Calculated properties

Task: estimate the r2SCAN result for AgIr<sub>2</sub>B<sub>2</sub> (space group I4/mmm, No. 139).
Answer: plasma energy 4.98 eV, rms electron group velocity at E<sub>F</sub> 6.91 ×10⁵ m/s, interconnect figure of merit ρλ 14.6 ×10⁻¹⁶ Ω m², minimum plasma frequency 1.61 eV, largest principal plasma frequency 5.99 eV and resistivity–mean free path product along the best axis 10.1 ×10⁻¹⁶ Ω m²

Q: What does r2SCAN give for LaNi6Sn6 (space group Immm)?
A: The plasma energy is 2.95 eV, the rms electron group velocity at E<sub>F</sub> is 3.48 ×10⁵ m/s, the interconnect figure of merit ρλ is 22.3 ×10⁻¹⁶ Ω m², the minimum plasma frequency is 2.49 eV, the largest principal plasma frequency is 3.61 eV and the resistivity–mean free path product along the best axis is 18.2 ×10⁻¹⁶ Ω m².

Task: estimate the r2SCAN result for AlNi<sub>2</sub>Si (space group P6<sub>3</sub>/mmc, No. 194).
Answer: plasma energy 5.81 eV, rms electron group velocity at E<sub>F</sub> 7.69 ×10⁵ m/s, interconnect figure of merit ρλ 11.4 ×10⁻¹⁶ Ω m², minimum plasma frequency 4.56 eV, largest principal plasma frequency 6.34 eV and resistivity–mean free path product along the best axis 9.91 ×10⁻¹⁶ Ω m²

Q: What does r2SCAN give for Ta<sub>3</sub>LaBa<sub>4</sub>O<sub>12</sub> (space group Im-3m, No. 229)?
A: The plasma energy is 2.99 eV, the rms electron group velocity at E<sub>F</sub> is 4.28 ×10⁵ m/s and the interconnect figure of merit ρλ is 24.0 ×10⁻¹⁶ Ω m².

Q: What does r2SCAN give for Sr2CaBiO6 (space group P21/c)?
A: The plasma energy is 0.65 eV, the rms electron group velocity at E<sub>F</sub> is 0.79 ×10⁵ m/s, the interconnect figure of merit ρλ is 98.3 ×10⁻¹⁶ Ω m², the minimum plasma frequency is 0.56 eV, the largest principal plasma frequency is 0.74 eV and the resistivity–mean free path product along the best axis is 80.9 ×10⁻¹⁶ Ω m².

Q: What does r2SCAN give for AlAg (space group Pmmn, No. 59)?
A: The plasma energy is 6.64 eV, the rms electron group velocity at E<sub>F</sub> is 11.4 ×10⁵ m/s, the interconnect figure of merit ρλ is 13.3 ×10⁻¹⁶ Ω m², the minimum plasma frequency is 5.99 eV, the largest principal plasma frequency is 7.07 eV and the resistivity–mean free path product along the best axis is 12.0 ×10⁻¹⁶ Ω m².

Q: What does r2SCAN give for Pt<sub>6</sub>Ni<sub>5</sub> (space group P1, No. 1)?
A: The plasma energy is 3.95 eV, the rms electron group velocity at E<sub>F</sub> is 3.23 ×10⁵ m/s, the interconnect figure of merit ρλ is 13.2 ×10⁻¹⁶ Ω m², the minimum plasma frequency is 3.49 eV, the largest principal plasma frequency is 4.31 eV and the resistivity–mean free path product along the best axis is 12.1 ×10⁻¹⁶ Ω m².

Task: estimate the r2SCAN result for AlAg<sub>6</sub> (space group R-3, No. 148).
Answer: plasma energy 7.97 eV, rms electron group velocity at E<sub>F</sub> 12.4 ×10⁵ m/s, interconnect figure of merit ρλ 9.88 ×10⁻¹⁶ Ω m², minimum plasma frequency 7.53 eV, largest principal plasma frequency 8.18 eV and resistivity–mean free path product along the best axis 9.40 ×10⁻¹⁶ Ω m²

Task: estimate the r2SCAN result for Hf6Si2P (space group P-62m).
Answer: plasma energy 2.53 eV, rms electron group velocity at E<sub>F</sub> 4.68 ×10⁵ m/s, interconnect figure of merit ρλ 37.0 ×10⁻¹⁶ Ω m², minimum plasma frequency 1.65 eV, largest principal plasma frequency 3.71 eV and resistivity–mean free path product along the best axis 17.5 ×10⁻¹⁶ Ω m²

Task: estimate the r2SCAN result for CuSrOSe (space group P6<sub>3</sub>mc, No. 186).
Answer: plasma energy 2.66 eV, rms electron group velocity at E<sub>F</sub> 2.87 ×10⁵ m/s, interconnect figure of merit ρλ 21.1 ×10⁻¹⁶ Ω m², minimum plasma frequency 0.98 eV, largest principal plasma frequency 3.18 eV and resistivity–mean free path product along the best axis 14.8 ×10⁻¹⁶ Ω m²

Task: estimate the r2SCAN result for Ga<sub>2</sub>InAuLa (space group Imm2, No. 44).
Answer: plasma energy 3.97 eV, rms electron group velocity at E<sub>F</sub> 7.24 ×10⁵ m/s, interconnect figure of merit ρλ 24.0 ×10⁻¹⁶ Ω m², minimum plasma frequency 3.32 eV, largest principal plasma frequency 4.38 eV and resistivity–mean free path product along the best axis 21.5 ×10⁻¹⁶ Ω m²

Task: estimate the r2SCAN result for Ti3Sn (space group Pm-3m).
Answer: plasma energy 3.52 eV, rms electron group velocity at E<sub>F</sub> 3.29 ×10⁵ m/s, interconnect figure of merit ρλ 13.8 ×10⁻¹⁶ Ω m² and transport spin polarisation -35 %

Q: What does r2SCAN give for Zn<sub>2</sub>IrNi (space group P4/mmm, No. 123)?
A: The plasma energy is 5.58 eV, the rms electron group velocity at E<sub>F</sub> is 7.32 ×10⁵ m/s, the interconnect figure of merit ρλ is 12.4 ×10⁻¹⁶ Ω m², the minimum plasma frequency is 5.07 eV, the largest principal plasma frequency is 5.82 eV and the resistivity–mean free path product along the best axis is 11.3 ×10⁻¹⁶ Ω m².

Task: estimate the r2SCAN result for Ca2PdCu3Ge4 (space group P-4m2).
Answer: plasma energy 5.55 eV, rms electron group velocity at E<sub>F</sub> 7.19 ×10⁵ m/s, interconnect figure of merit ρλ 12.2 ×10⁻¹⁶ Ω m², minimum plasma frequency 4.25 eV, largest principal plasma frequency 6.09 eV and resistivity–mean free path product along the best axis 10.1 ×10⁻¹⁶ Ω m²

Task: estimate the r2SCAN result for Ru<sub>6</sub>Li<sub>2</sub>NaO<sub>12</sub> (space group P-6, No. 174).
Answer: plasma energy 2.22 eV, rms electron group velocity at E<sub>F</sub> 2.51 ×10⁵ m/s, interconnect figure of merit ρλ 29.3 ×10⁻¹⁶ Ω m², minimum plasma frequency 0.43 eV, largest principal plasma frequency 3.79 eV and resistivity–mean free path product along the best axis 10.4 ×10⁻¹⁶ Ω m²

Task: estimate the r2SCAN result for NiYGe<sub>3</sub> (space group Cmmm, No. 65).
Answer: plasma energy 4.11 eV, rms electron group velocity at E<sub>F</sub> 6.85 ×10⁵ m/s, interconnect figure of merit ρλ 21.4 ×10⁻¹⁶ Ω m², minimum plasma frequency 2.53 eV, largest principal plasma frequency 4.81 eV and resistivity–mean free path product along the best axis 15.7 ×10⁻¹⁶ Ω m²

Task: estimate the r2SCAN result for Zn<sub>7</sub>Ag<sub>3</sub> (space group C2/m, No. 12).
Answer: plasma energy 8.69 eV, rms electron group velocity at E<sub>F</sub> 13.9 ×10⁵ m/s, interconnect figure of merit ρλ 9.44 ×10⁻¹⁶ Ω m², minimum plasma frequency 8.31 eV, largest principal plasma frequency 8.91 eV and resistivity–mean free path product along the best axis 9.11 ×10⁻¹⁶ Ω m²

Task: estimate the r2SCAN result for AlTiGe (space group P4/nmm, No. 129).
Answer: plasma energy 3.23 eV, rms electron group velocity at E<sub>F</sub> 3.66 ×10⁵ m/s, interconnect figure of merit ρλ 18.4 ×10⁻¹⁶ Ω m², minimum plasma frequency 1.97 eV, largest principal plasma frequency 3.71 eV and resistivity–mean free path product along the best axis 14.5 ×10⁻¹⁶ Ω m²

Task: estimate the r2SCAN result for ZnCo<sub>2</sub>La<sub>2</sub> (space group C2/c, No. 15).
Answer: plasma energy 1.89 eV, rms electron group velocity at E<sub>F</sub> 2.22 ×10⁵ m/s, interconnect figure of merit ρλ 33.5 ×10⁻¹⁶ Ω m², minimum plasma frequency 1.70 eV, largest principal plasma frequency 2.21 eV and resistivity–mean free path product along the best axis 26.8 ×10⁻¹⁶ Ω m²

Task: estimate the r2SCAN result for AgRhSc<sub>3</sub> (space group Cmcm, No. 63).
Answer: plasma energy 3.44 eV, rms electron group velocity at E<sub>F</sub> 3.85 ×10⁵ m/s, interconnect figure of merit ρλ 16.8 ×10⁻¹⁶ Ω m², minimum plasma frequency 2.52 eV, largest principal plasma frequency 3.84 eV and resistivity–mean free path product along the best axis 13.8 ×10⁻¹⁶ Ω m²

Q: What does r2SCAN give for Sn<sub>2</sub>ZnLa<sub>5</sub> (space group I4/mcm, No. 140)?
A: The plasma energy is 1.93 eV, the rms electron group velocity at E<sub>F</sub> is 2.28 ×10⁵ m/s, the interconnect figure of merit ρλ is 32.8 ×10⁻¹⁶ Ω m², the minimum plasma frequency is 1.73 eV, the largest principal plasma frequency is 2.28 eV and the resistivity–mean free path product along the best axis is 27.7 ×10⁻¹⁶ Ω m².

Task: estimate the r2SCAN result for Ga<sub>2</sub>CuMgSr (space group Imm2, No. 44).
Answer: plasma energy 5.10 eV, rms electron group velocity at E<sub>F</sub> 6.78 ×10⁵ m/s, interconnect figure of merit ρλ 13.7 ×10⁻¹⁶ Ω m², minimum plasma frequency 4.57 eV, largest principal plasma frequency 5.62 eV and resistivity–mean free path product along the best axis 12.7 ×10⁻¹⁶ Ω m²

Task: estimate the r2SCAN result for Pt<sub>3</sub>VTa<sub>2</sub> (space group Pmma, No. 51).
Answer: plasma energy 3.69 eV, rms electron group velocity at E<sub>F</sub> 4.07 ×10⁵ m/s, interconnect figure of merit ρλ 16.3 ×10⁻¹⁶ Ω m², minimum plasma frequency 2.77 eV, largest principal plasma frequency 4.31 eV and resistivity–mean free path product along the best axis 12.9 ×10⁻¹⁶ Ω m²

Task: estimate the r2SCAN result for Sr8Ca (space group I4/mmm).
Answer: plasma energy 3.08 eV, rms electron group velocity at E<sub>F</sub> 5.46 ×10⁵ m/s, interconnect figure of merit ρλ 29.3 ×10⁻¹⁶ Ω m², minimum plasma frequency 3.05 eV, largest principal plasma frequency 3.13 eV and resistivity–mean free path product along the best axis 28.4 ×10⁻¹⁶ Ω m²